First-principles data

C14H14N2NiO5S2 in P-1 | r²SCAN+rVV10 | formation energy relative to the convex hull: 205 meV atom⁻¹ | cohesive energy of the solid: 4.94 eV atom⁻¹ | density: 1.81 g cm⁻³
CdZrBr6 in P-31c | r²SCAN+rVV10 | formation energy relative to the convex hull: 6 meV atom⁻¹ | cohesive energy of the solid: 3.40 eV atom⁻¹ | density: 4.58 g cm⁻³
Al2AuAgTe4 in I-4 | r²SCAN+rVV10 | formation energy relative to the convex hull: 26 meV atom⁻¹ | cohesive energy of the solid: 3.41 eV atom⁻¹ | density: 6.04 g cm⁻³ | formation energy with SOC: -0.335 eV atom⁻¹
Rb4NaPu3O8 in C2/m | r²SCAN+U | formation energy relative to the convex hull: 0.0 meV atom⁻¹ | density: 7.12 g cm⁻³
Ag2TbGdSe4 in Cmm2 | DFT (r2SCAN) (remark: 4f levels left out) | formation energy relative to the convex hull: 0.0 meV atom⁻¹ | density: 7.06 g cm⁻³ | total magnetic moment without the Tb 4f contribution: 0.00 μB per formula unit
Li3Mg2US6 in C2/m | DFT (r2SCAN) | formation energy relative to the convex hull: 0.0 meV atom⁻¹ | cohesive energy of the solid: 4.25 eV atom⁻¹ | density: 3.75 g cm⁻³ | formation energy with SOC: -1.651 eV atom⁻¹
Bi2OS2 in Ibam | r²SCAN+rVV10 | formation energy relative to the convex hull: 78 meV atom⁻¹ | cohesive energy of the solid: 3.53 eV atom⁻¹ | density: 7.64 g cm⁻³ | formation energy with SOC: -0.558 eV atom⁻¹
CuYS2 in Pnma | DFT (r2SCAN) | formation energy relative to the convex hull: 0.0 meV atom⁻¹ | cohesive energy of the solid: 5.08 eV atom⁻¹ | density: 4.34 g cm⁻³
C13H11ClN2O7 in P-1 | r²SCAN+rVV10 | formation energy relative to the convex hull: 565 meV atom⁻¹ | cohesive energy of the solid: 4.73 eV atom⁻¹ | density: 1.65 g cm⁻³
KBa4Cl10 in C2/m | r²SCAN+rVV10 | formation energy relative to the convex hull: 67 meV atom⁻¹ | cohesive energy of the solid: 4.21 eV atom⁻¹ | density: 3.27 g cm⁻³
MgThNpO6 in P-31c | r²SCAN+U | formation energy relative to the convex hull: 67 meV atom⁻¹ | density: 7.74 g cm⁻³
C17H14N2O4 in P-1 | r²SCAN+rVV10 | formation energy relative to the convex hull: 243 meV atom⁻¹ | cohesive energy of the solid: 5.18 eV atom⁻¹ | density: 1.55 g cm⁻³
SnNpLi2Br8 in P-1 | r²SCAN+rVV10 | formation energy relative to the convex hull: 62 meV atom⁻¹ | cohesive energy of the solid: 3.39 eV atom⁻¹ | density: 4.51 g cm⁻³ | formation energy with SOC: -1.428 eV atom⁻¹
HgBa2TeO6 in C2/m | DFT (r2SCAN) | formation energy relative to the convex hull: 0.0 meV atom⁻¹ | cohesive energy of the solid: 4.32 eV atom⁻¹ | density: 7.57 g cm⁻³ | formation energy with SOC: -1.920 eV atom⁻¹
CrP3O9 in C2/c | r²SCAN+U | formation energy relative to the convex hull: 11 meV atom⁻¹ | density: 3.01 g cm⁻³
Ag2TcI6 in R-3 | r²SCAN+rVV10 | formation energy relative to the convex hull: 0.0 meV atom⁻¹ | cohesive energy of the solid: 2.65 eV atom⁻¹ | density: 6.01 g cm⁻³ | formation energy with SOC: -0.230 eV atom⁻¹
C14H12BClN2O2 in C2/m | r²SCAN+rVV10 | formation energy relative to the convex hull: 247 meV atom⁻¹ | cohesive energy of the solid: 5.20 eV atom⁻¹ | density: 1.48 g cm⁻³
CuNd2Ge2O8 in Cm | DFT (r2SCAN) (remark: 4f levels left out) | formation energy relative to the convex hull: 0.0 meV atom⁻¹ | density: 6.20 g cm⁻³ | net moment of the non-4f electrons: 0.00 μB per formula unit
Mg2NaRbBr6 in C2/c | r²SCAN+rVV10 | formation energy relative to the convex hull: 96 meV atom⁻¹ | cohesive energy of the solid: 3.15 eV atom⁻¹ | density: 3.09 g cm⁻³
Cu2B2Se3S in C2 | DFT (r2SCAN) | formation energy relative to the convex hull: 43 meV atom⁻¹ | cohesive energy of the solid: 4.08 eV atom⁻¹ | density: 5.37 g cm⁻³
UTlO3Cl in P2_1/m | r²SCAN+rVV10 | formation energy relative to the convex hull: 14 meV atom⁻¹ | cohesive energy of the solid: 5.59 eV atom⁻¹ | density: 7.26 g cm⁻³ | formation energy with SOC: -2.541 eV atom⁻¹
Ba4SbAsCl2 in P2/m | r²SCAN+rVV10 | formation energy relative to the convex hull: 47 meV atom⁻¹ | cohesive energy of the solid: 4.14 eV atom⁻¹ | density: 4.52 g cm⁻³ | formation energy with SOC: -1.972 eV atom⁻¹
AuHgRbSe2 in P2/c | r²SCAN+rVV10 | formation energy relative to the convex hull: 25 meV atom⁻¹ | cohesive energy of the solid: 2.75 eV atom⁻¹ | density: 7.12 g cm⁻³ | formation energy with SOC: -0.581 eV atom⁻¹
AgS2Cl in C2/m | r²SCAN+rVV10 | formation energy relative to the convex hull: 37 meV atom⁻¹ | cohesive energy of the solid: 2.96 eV atom⁻¹ | density: 3.85 g cm⁻³